K2CaCu3Sb3 (P63/mcm, hexagonal) by r2SCAN => cell volume (18 atoms) 485.1 Å³, volume per atom 26.95 Å³
NbCo3 (Fmmm, orthorhombic) by HSE06 (remark: doubtful) => cell volume 211.2 Å³, number of formula units Z 4
BaGe2NbN5 (Pna21, orthorhombic) by r2SCAN => cell volume (36 atoms) 553.7 Å³
α-cristobalite-like carbon dioxide (P41212, tetragonal) by PBEsol => cell volume (Z = 4) 90.82 Å³, volume per atom 7.568 Å³
RbScSiO4 (R-3, rhombohedral) by r2SCAN => cell volume (hexagonal axes) 662.3 Å³, number of atoms in the cell 42
pyrochlore calcium pyrotantalate by r2SCAN => cell volume (Z = 8) 1135 Å³
NdAgSn (P63mc, hexagonal) by r²SCAN+rVV10 => cell volume 149.7 Å³, number of formula units Z 2
NbV2Si6 (C222, orthorhombic) by r2SCAN => cell volume 238.4 Å³, number of formula units Z 2, volume per atom 13.25 Å³
La2YScO6 (Pm) by PBE => cell volume (10 atoms) 168.8 Å³, volume per atom 16.88 Å³
Na3Co3MnO8 (R-3m, rhombohedral) by PBE+U => cell volume (hexagonal axes) 466.2 Å³, number of formula units Z 3, volume per atom 10.36 Å³
Hf4Pd (I4/mmm, tetragonal) by r2SCAN => cell volume (Z = 2) 206.5 Å³
YPt (Pm-3m, cubic) by r2SCAN => cell volume (Z = 1) 42.22 Å³
NbMnCoPt (Pmmm, orthorhombic) by PBEsol => cell volume (Z = 1) 52.75 Å³, volume per atom 13.19 Å³
V4CrMn (P4/mmm, tetragonal) by PBEsol => cell volume 72.96 Å³, number of formula units Z 1
La2MgMnO6 (P21/c, monoclinic) by r²SCAN+U => cell volume 234.0 Å³, number of atoms in the cell 20, volume per atom 11.70 Å³
Ba2SeO (P4/mmm, tetragonal) by PBEsol => cell volume (4 atoms) 117.0 Å³
CoPtPdNi5 (P4/mmm, tetragonal) by EAM (force field) => cell volume (8 atoms) 94.63 Å³
chalcopyrite cadmium tin phosphide by MACE-MPA-0 (machine-learned potential) => cell volume (16 atoms) 420.3 Å³
NbVO4 (P21/c, monoclinic) by r²SCAN+U => cell volume 259.9 Å³, number of atoms in the cell 24
Pd2Ag3 (R-3m, rhombohedral) by PET-OMat-S (machine-learned potential) => cell volume (hexagonal axes) 249.8 Å³, number of formula units Z 3, volume per atom 16.65 Å³
TaSi6C3Ge4 (R3m, rhombohedral) by PET-MAD-S 1.6 (machine-learned potential) => cell volume (hexagonal axes, 42 atoms) 696.4 Å³, volume per atom 16.58 Å³
YScN2 (C2/m, monoclinic) by PBEsol => cell volume (Z = 6) 306.6 Å³, volume per atom 12.77 Å³
Cs2NaLiSe2 (P-4m2) by LDA => cell volume (6 atoms) 173.4 Å³
CaMnRhAs2 (F222, orthorhombic) by PET-OMat-S (machine-learned potential) => cell volume 354.5 Å³, number of formula units Z 4, volume per atom 17.72 Å³